First-principles data

Within r2SCAN meta-GGA, Hf3Zr3RhSb2 (P-62m) is found to have an energy above the convex hull of 0.0 meV atom⁻¹, a cohesive energy of 5.91 eV atom⁻¹, a D(E$_F$) of 0.62 per eV per atom, a band value of the electronic specific heat coefficient of 13.05 mJ/(mol K²), a crystallographic density D$_x$ of 9.96 g/cm3 and a ΔE$_f$ with SOC of -0.723 eV atom⁻¹.

Pd$_3$SrSe$_4$ (Pm-3n) was studied in r2SCAN meta-GGA, where its energy above the convex hull equals 68 meV atom⁻¹, its cohesive energy equals 3.84 eV atom⁻¹, its D(E$_F$) equals 0.06 per eV per atom, its band value of the electronic specific heat coefficient equals 1.04 mJ/(mol K²) and its crystallographic density D$_x$ equals 6.79 g/cm3.

Zn$_4$PdLa (Pmma) was studied in r2SCAN meta-GGA, where its energy above the convex hull equals 84 meV atom⁻¹, its cohesive energy equals 2.73 eV atom⁻¹, its D(E$_F$) equals 0.53 per eV per atom, its band value of the electronic specific heat coefficient equals 7.50 mJ/(mol K²) and its crystallographic density D$_x$ equals 7.48 g/cm3.

Th$_2$S$_3$ (thorium sesquisulfide) (Pnma) was studied in r2SCAN meta-GGA, where its energy above the convex hull equals 0.0 meV atom⁻¹, its cohesive energy equals 6.38 eV atom⁻¹, its D(E$_F$) equals 0.43 per eV per atom, its band value of the electronic specific heat coefficient equals 5.10 mJ/(mol K²), its crystallographic density D$_x$ equals 7.92 g/cm3 and its ΔE$_f$ with SOC equals -2.222 eV atom⁻¹. In experiments on Th2S3 (Pnma), the density is 7.87 g/cm³ (given as specific gravity) and the formation enthalpy is -262 kcal/mol (298 K).

BiTl$_2$SbSe$_4$ (Imma) was studied in r2SCAN+rVV10, where its energy above the convex hull equals 18 meV atom⁻¹, its cohesive energy equals 3.04 eV atom⁻¹, its D(E$_F$) equals 0.006 per eV per atom, its band value of the electronic specific heat coefficient equals 0.120 mJ/(mol K²), its crystallographic density D$_x$ equals 7.67 g/cm3 and its ΔE$_f$ with SOC equals -0.366 eV atom⁻¹.

Within r2SCAN meta-GGA, AlCrRh$_2$ (P4/mmm) is found to have an energy above the convex hull of 6 meV atom⁻¹, a cohesive energy of 5.15 eV atom⁻¹, a D(E$_F$) of 0.51 per eV per atom, a band value of the electronic specific heat coefficient of 4.84 mJ/(mol K²) and a crystallographic density D$_x$ of 8.72 g/cm3.

AgPd$_5$Ge (P4/mmm) was studied in r2SCAN meta-GGA, where its energy above the convex hull equals 27 meV atom⁻¹, its cohesive energy equals 4.15 eV atom⁻¹, its D(E$_F$) equals 0.36 per eV per atom, its band value of the electronic specific heat coefficient equals 5.88 mJ/(mol K²) and its crystallographic density D$_x$ equals 10.65 g/cm3.

In$_2$MnSe$_2$S$_2$ (R3m) was studied in r2SCAN+rVV10, where its energy above the convex hull equals 80 meV atom⁻¹, its cohesive energy equals 3.65 eV atom⁻¹, its D(E$_F$) equals 0.03 per eV per atom, its band value of the electronic specific heat coefficient equals 0.56 mJ/(mol K²) and its crystallographic density D$_x$ equals 4.90 g/cm3.

Within r2SCAN meta-GGA, AuNi$_2$Sr$_2$ (Immm) is found to have an energy above the convex hull of 142 meV atom⁻¹, a cohesive energy of 3.48 eV atom⁻¹, a D(E$_F$) of 0.49 per eV per atom, a band value of the electronic specific heat coefficient of 5.80 mJ/(mol K²), a crystallographic density D$_x$ of 7.49 g/cm3 and a ΔE$_f$ with SOC of -0.225 eV atom⁻¹.

Within r2SCAN meta-GGA, Ti2Ga (P63/mmc) is found to have an energy above the convex hull of 0.0 meV atom⁻¹, a cohesive energy of 4.53 eV atom⁻¹, a D(E$_F$) of 0.70 per eV per atom, a band value of the electronic specific heat coefficient of 4.98 mJ/(mol K²) and a crystallographic density D$_x$ of 5.68 g/cm3.

SnAs3Te6 (P21/m) was studied in r2SCAN+rVV10, where its energy above the convex hull equals 30 meV atom⁻¹, its cohesive energy equals 2.80 eV atom⁻¹, its D(E$_F$) equals 0.28 per eV per atom, its band value of the electronic specific heat coefficient equals 6.7 mJ/(mol K²), its crystallographic density D$_x$ equals 6.01 g/cm3 and its ΔE$_f$ with SOC equals -0.030 eV atom⁻¹.

Within r2SCAN+rVV10, VTi$_2$S$_6$ (P-1) is found to have an energy above the convex hull of 26 meV atom⁻¹, a cohesive energy of 5.03 eV atom⁻¹, a D(E$_F$) of 0.12 per eV per atom, a band value of the electronic specific heat coefficient of 2.43 mJ/(mol K²) and a crystallographic density D$_x$ of 3.33 g/cm3.

Rh$_2$Zr$_3$Y$_2$ (C2/m) was studied in r2SCAN meta-GGA, where its energy above the convex hull equals 57 meV atom⁻¹, its cohesive energy equals 5.68 eV atom⁻¹, its D(E$_F$) equals 0.95 per eV per atom, its band value of the electronic specific heat coefficient equals 15.68 mJ/(mol K²) and its crystallographic density D$_x$ equals 6.82 g/cm3.

Within r2SCAN+rVV10, ThCe$_3$Cs$_4$Te$_8$ (R-3m) is found to have an energy above the convex hull of 6 meV atom⁻¹, a cohesive energy of 4.27 eV atom⁻¹, a D(E$_F$) of 0.81 per eV per atom, a band value of the electronic specific heat coefficient of 30.7 mJ/(mol K²) and a crystallographic density D$_x$ of 5.48 g/cm3.

Within r2SCAN meta-GGA, CuRh$_3$Hf$_4$ (I4/mmm) is found to have an energy above the convex hull of 62 meV atom⁻¹, a cohesive energy of 6.40 eV atom⁻¹, a D(E$_F$) of 0.70 per eV per atom, a band value of the electronic specific heat coefficient of 13.28 mJ/(mol K²), a crystallographic density D$_x$ of 13.15 g/cm3 and a ΔE$_f$ with SOC of -0.700 eV atom⁻¹.

Within r2SCAN+rVV10, K2Pa2USe6 (C2/m) is found to have an energy above the convex hull of 51 meV atom⁻¹, a cohesive energy of 5.03 eV atom⁻¹, a D(E$_F$) of 0.23 per eV per atom, a band value of the electronic specific heat coefficient of 5.9 mJ/(mol K²), a crystallographic density D$_x$ of 5.86 g/cm3 and a ΔE$_f$ with SOC of -1.579 eV atom⁻¹.